formula & symmetry & case & theory & Seebeck coefficient at 300 K (doping 1e+18 per cm³) [μV/K] & Seebeck coefficient at 300 K (doping 1e+19 per cm³) [μV/K] & Seebeck coefficient at 300 K (doping 1e+20 per cm³) [μV/K] & Seebeck coefficient at 300 K (doping 1e+21 per cm³) [μV/K] \\
\hline
orthorhombic zinc beryllium selenide ZnBeSe₂ & No. 33 & electrons in the conduction band & r2SCAN + SOC & -304 & -147 & -129 & -56 \\
orthorhombic strontium yttrium gallium oxide SrYGa₃O₇ & No. 35 & holes & r2SCAN + SOC & 724 & 526 & 330 & 145 \\